Compound	Symmetry	System	Method	Result
BrLaSe	P2₁/c, no. 14	-	Boltzmann equation in r2SCAN+rVV10	mean lattice thermal conductivity at 300 K by the Boltzmann equation in r2SCAN 1.20 W/(m K)
O₇Pt₂Sc₂	Fd-3m, no. 227	temperature: 300, grain: 20	Boltzmann equation in r2SCAN	mean lattice thermal conductivity at 300 K by the Boltzmann equation in r2SCAN 15.02 W/(m K); lattice thermal conductivity in its worst direction at 300 K by the Boltzmann equation in r2SCAN 15.02 W/(m K); ratio of the best direction's lattice thermal conductivity to the worst's at 300 K by the Boltzmann equation in r2SCAN 1.00; mean width of the phonons, as a share of their frequency, at 300 K by the Boltzmann equation in r2SCAN 2.0 %; share of the lattice thermal conductivity that is tunnelling between modes at 300 K by the Boltzmann equation in r2SCAN 4 %; lattice thermal conductivity in r2SCAN at 300 K in grains of 20 nm 3.6 W/(m K)
Ba₃IN₄Re	P2₁/m, no. 11	temperature: 300	Boltzmann equation in r2SCAN+rVV10	mean lattice thermal conductivity at 300 K by the Boltzmann equation in r2SCAN 1.21 W/(m K)
AlP₂RbZn	P6₃mc, no. 186	temperature: 300	Boltzmann equation in r2SCAN	mean lattice thermal conductivity at 300 K by the Boltzmann equation in r2SCAN 5.54 W/(m K); share of the lattice thermal conductivity that is tunnelling between modes at 300 K by the Boltzmann equation in r2SCAN 2 %
Ca2AlTaO6	P21/c	-	Boltzmann equation in r2SCAN	mean lattice thermal conductivity at 300 K by the Boltzmann equation in r2SCAN 6.46 W/(m K)
strontium bromide (SrBr₂)	Pnma, no. 62	-	Boltzmann equation in r2SCAN+rVV10	mean lattice thermal conductivity at 300 K by the Boltzmann equation in r2SCAN 1.57 W/(m K)
KO₆SbTe	P312, no. 149	temperature: 300	Boltzmann equation in r2SCAN	mean lattice thermal conductivity at 300 K by the Boltzmann equation in r2SCAN 8.30 W/(m K)
B₂GaO₁₂P₃	I-4, no. 82	temperature: 300	Boltzmann equation in r2SCAN	mean lattice thermal conductivity at 300 K by the Boltzmann equation in r2SCAN 7.79 W/(m K); lattice thermal conductivity in r2SCAN at 300 K in the worst direction 4.35 W/(m K); ratio of the lattice thermal conductivity in r2SCAN at 300 K in the best direction to that in the worst 2.2; mean width of the phonons, as a share of their frequency, in r2SCAN at 300 K 1.3 %; share of the lattice thermal conductivity that is tunnelling between modes at 300 K by the Boltzmann equation in r2SCAN 5 %